Computed values

TaMo₂Ga₂B₄ (space group #51) by DFT-r2SCAN → enthalpy of formation -0.5 eV/atom
TaFeIrPt (space group #47) by DFT-r2SCAN → incompressibility 262 GPa
stibnite antimony trisulfide, P incorporated on the S sublattice, 4c (0.38, 0.25, 0.56) by r2SCAN+rVV10 with HSE06 band edges → (3+/+) CTL below the CBM 1.15 eV, (+/-) CTL below the CBM 0.99 eV
ScPd₈Al₂ (space group #71) by DFT-r2SCAN → imaginary part of the dielectric constant due to interband transitions at 3 eV 14, imaginary part of the dielectric constant due to interband transitions at 5 eV 5.8
Hg7Se5Te2 (space group R3m) by PET-OMat-S+D3(BJ) (machine-learned potential) → cell volume per atom 31 Å³/atom
Rb₃Np₂ZrS₆ (space group #12) by r2SCAN+rVV10 → largest spin magnetic moment in an atom-centered sphere 3.67 Bohr magnetons
NiPt₂Ag (space group #160) by DFT-r2SCAN → size of the spin moment per nickel atom with spin-orbit interaction included 1.09 Bohr magnetons, size of the spin moment per platinum atom with spin-orbit interaction included 0.17 Bohr magnetons, total ms (with SOC) 1.36 μB per formula unit
Ni₂Ga₂O₅ (space group #5) by r2SCAN+U → cell volume per atom 10 Å³/atom
Ga12Al6Ge (space group R-3) by DFT-r2SCAN → Ge quadrupolar coupling constant CQ (absolute value) 21.8 MHz, max. NQR freq. (Ge) 3.64 MHz
Sb in place of Si at the interface of SiO2 on Si(001), rough model, 1.69×10¹⁴ per cm² by DFT-HSE06 (remark: includes band bending; an idealized interface; this method failed its lab check) → dopant-induced potential step at the SiO₂/Si interface (positive when SiO₂ bands rise relative to Si) -0.51 eV
Zr₂NbMoN₄ (space group #31) by DFT-r2SCAN → enthalpy of formation -1.5 eV/atom
Ca₂MgPN (space group #123) by DFT-r2SCAN → Mg quadrupolar coupling constant CQ (absolute value) 30.1 MHz, max. NQR freq. (Mg) 9.02 MHz, EFG Vzz (P) -4.89 ×10²¹ V/m², EFG asymmetry parameter η at the P site 0.00, EFG Vzz (N) 3.57 ×10²¹ V/m², EFG asymmetry parameter η at the N site 0.00